First-principles data

At the r2SCAN meta-GGA level, Bi2MoO6 [P42/mnm] shows a bismuth electric field gradient (V_zz) of 10.8 ×10²¹ V/m², an electric field gradient asymmetry η at the bismuth nucleus of 0.36, a magnitude of e²qQ/h at the Bi site of 111 MHz, a highest-frequency Bi NQR line of 18.2 MHz, a molybdenum electric field gradient (V_zz) of -8.63 ×10²¹ V/m² and an electric field gradient asymmetry η at the molybdenum nucleus of 0.84. According to r2SCAN meta-GGA, rhombohedral YWN3 [R3c, #161] (T/K = 600) has a lattice thermal conductivity (k_L) of 4.0 W/(m K), a lattice thermal conductivity κ_pure of isotopically pure material of 4.0 W/(m K), a lattice thermal conductivity of a polycrystal with 100 nm grains of 3.2 W/(m K), a thermal diffusivity due to phonons of 1.3 mm²/s, a constant-volume volumetric heat capacity ρc_v of 3.10 MJ/(m³ K) and a heat-capacity-weighted anharmonic linewidth (% of frequency) of 4.9. At the r2SCAN meta-GGA level, tetragonal Ca2GeB2O7 [P-421m, #113] shows a convex hull distance ΔE_hull of 0.0 meV/atom, a crystal binding energy relative to isolated atoms of 6.14 eV/atom and a mass per unit volume of 3.76 g/cm³. At the r2SCAN+rVV10 level, hexagonal Fe3GeTe2 (FGT) [P63/mmc, #194] shows a per-atom electron population of the occupied Te(5s) states of 1.9, a normalized first moment of the occupied Te 5s projected density of states about E_F of -11.44 eV, a per-atom electron population of the occupied Te(5p) states of 4.4 and a normalized first moment of the occupied Te 5p projected density of states about E_F of -3.08 eV. According to r2SCAN+rVV10, tetragonal BiSn5Te4 [I4/mmm, #139] has a Bi 6s projected DOS at the Fermi level (states/eV per Bi atom) of 0.031, a Bi 6p projected DOS at the Fermi level (states/eV per Bi atom) of 0.47, a Sn 5s projected DOS at the Fermi level (states/eV per Sn atom) of 0.077, a Sn 5p projected DOS at the Fermi level (states/eV per Sn atom) of 0.10, a Te 5s projected DOS at the Fermi level (states/eV per Te atom) of 0.009 and a Te 5p projected DOS at the Fermi level (states/eV per Te atom) of 0.14. At the r2SCAN meta-GGA level, tetragonal Ca2AuGa7 [P-4m2, #115] shows a mean Bader effective charge Q_B of Ca of 1.41 e, a mean Bader effective charge Q_B of Au of -1.07 e and a mean Bader effective charge Q_B of Ga of -0.25 e. At the HSE06 hybrid DFT level, cubic TiTaNbIr [F-43m, #216] ((001) biaxial strain, ε = -0.5%) (remark: without LO-TO splitting) shows a maximum zone-center phonon frequency (no LO-TO splitting) of 261 cm^-1. According to r2SCAN+U, SrUF6 [Fm-3m] has an avg. Bader vol. (Sr) of 17.9 Å³, an avg. Bader vol. (U) of 17.8 Å³ and an avg. Bader vol. (F) of 18.7 Å³. According to HSE06 + spin-orbit coupling, electron carriers in Ruddlesden-Popper rubidium tetrachlorocadmate has a thermoelectric power (TEP) at 600 K with doping of 1e+18 per cubic centimetre of -500 μV/K, a thermoelectric power (TEP) at 600 K with doping of 1e+19 per cubic centimetre of -305 μV/K and a thermoelectric power (TEP) at 600 K with doping of 1e+20 per cubic centimetre of -134 μV/K. At the r2SCAN meta-GGA level, orthorhombic Zr3PtS [Cmcm, #63] shows a computed band gap in the presence of spin-orbit coupling of 0.00 eV. According to r2SCAN meta-GGA, cubic Ag6MnGeS8 [F-43m, #216] has an avg. Bader vol. (Ag) of 21.4 Å³, an avg. Bader vol. (Mn) of 11.2 Å³, an avg. Bader vol. (Ge) of 13.0 Å³ and an avg. Bader vol. (S) of 25.0 Å³. According to r2SCAN meta-GGA, Cm5Nb2O12 [C2/m] has a convex hull distance ΔE_hull of 1 meV/atom, a crystal binding energy relative to isolated atoms of 6.84 eV/atom, a mass per unit volume of 9.69 g/cm³, a net magnetic moment of 0.00 μB per formula unit and a ΔH_f (incl. SOC) of -3.355 eV/atom. According to r2SCAN+rVV10, tetragonal SnSe (tin monoselenide) [I4/m, #87] (T/K = 300) has a cubic-to-harmonic force ratio in percent at classical thermal displacements of 22, a % of heat-carrying phonon scattering from 4ph processes of 26 and a Wigner coherence term as a percentage of total κ_L of 6. According to Boltzmann equation in r2SCAN+U, monoclinic SrCuCdF7 [P21/c, #14] (remark: without scattering by spins) has a ratio of maximum to minimum directional lattice thermal conductivity at 300 K from the Boltzmann transport equation with r2SCAN+U of 1.15, a r2SCAN+U BTE phonon thermal conductivity κ_ph in the direction of poorest heat conduction at 300 K of 0.87 W/(m K) and an average κ_lat (r2SCAN+U, 300 K) of 0.94 W/(m K). According to r2SCAN meta-GGA, Y3ZrCu4 [P4/mmm] has a saturation magnetization of 0.025 T and a spin polarization at E_F of 6 %. At the HSE06 hybrid DFT level, hexagonal La4VOSe6 [P63mc, #186] shows a computed lowest direct bandgap of 2.92 eV. At the r2SCAN+rVV10 level, I4/mcm TlInSe2(110) on Pnma SrY2O4(100) shows an ideal work of separation of 0.721 J m-2, a smallest cross-interface atomic separation of 2.56 Å and an interfacial dipole of 1.12 eV. According to r2SCAN meta-GGA, trigonal ordered Mg0.5Zn0.5Se [P3m1, #156] (remark: has imaginary modes) has a softest phonon mode frequency (negative if unstable) of -26 cm^-1, a phonon cut-off frequency ν_max of 314 cm^-1 and an ω_LO,max at Γ of 314 cm^-1. According to r2SCAN+rVV10, monoclinic AuGaTe [P21/c, #14] has a heat of formation of -0.24 eV/atom. At the r2SCAN meta-GGA level, hexagonal Nb6MnGa2 [P-62m, #189] shows a site-averaged Mn spin moment m_s in atom-centred spheres of 1.30 μB. At the r2SCAN meta-GGA level, Sr11Ir4O24 [I41/a] shows a computed band gap in the presence of spin-orbit coupling of 0.00 eV. According to r2SCAN+U, triclinic TlMnIn2O6 [P1, #1] has a computed band gap of 0.56 eV. According to r2SCAN+U, Li2NiSnO4 [P4122] has a B_0 of 121 GPa. According to r2SCAN+U+rVV10, triclinic CoSb2F12 (cobalt(II) hexafluoroantimonate) [P-1, #2] has an electron effective mass m* along a direction tilted 6° from the reciprocal axis b* of 0.72 m_0, a m_e* at 20° from a of 0.78 m_0 and an effective electron mass at 12° to the [101] direction of 0.81 m_0.